{"compound": "GeSeS", "space_group": "P21/c", "system": "Dy on Ge's site", "method": "r2SCAN+rVV10 with HSE06 band edges", "emission width at 300 K (electron capture at charge 0) [eV]": 0.49}